First-principles data

We ran DFT (PBEsol) on RuTi₄ (I4/m, tetragonal) and found that its conventional cell volume is 154.8 Å³ and its number of formula units Z is 2.

When Sr₄SbPBr₂ (I-4m2, tetragonal) is calculated with optB88-vdW, the conventional cell volume (Z = 2) is 547.4 Å³.

We ran r2SCAN+D4 on TaSe₅ (Cmcm, orthorhombic) and found that its conventional cell volume (Z = 4) is 603.1 Å³.

We ran DFT (r2SCAN) on Pa₂O₄F (R-3m, rhombohedral) and found that its conventional cell volume (hexagonal axes, Z = 3) is 296.1 Å³.

When CaSiN₂ (calcium silicon nitride) (I-42d, tetragonal) is calculated with r2SCAN+rVV10, the conventional cell volume (16 atoms) is 190.1 Å³.

We ran DFT (r2SCAN) on IrSc₆O₁₂ (R-3, rhombohedral) and found that its conventional cell volume (hexagonal axes, 57 atoms) is 644.7 Å³.

We ran LAK on tetragonal Mn2Sb (P4/nmm) and found that its conventional cell volume is 122.6 Å³ and its number of atoms in the cell is 6.

When NaIr2P2 (I4/mmm) is calculated with DFT (r2SCAN), the conventional cell volume (Z = 2) is 182.7 Å³.

When TiScMg (P3m1, trigonal) is calculated with DFT (r2SCAN), the conventional cell volume (3 atoms) is 63.85 Å³.

We ran PET-OMat-S (machine-learned potential) on BaHfTi2O7 (Imma) and found that its conventional cell volume is 558.1 Å³, its number of atoms in the cell is 44 and its volume per atom is 12.68 Å³.

When SnPd₄Sr₂Si₃ (P-4m2, tetragonal) is calculated with DFT (r2SCAN), the conventional cell volume is 196.0 Å³, the number of formula units Z is 1 and the volume per atom is 19.60 Å³.

When Ti5RhPd4 (P4/mmm) is calculated with DFT (r2SCAN), the conventional cell volume is 152.2 Å³ and the number of atoms in the cell is 10.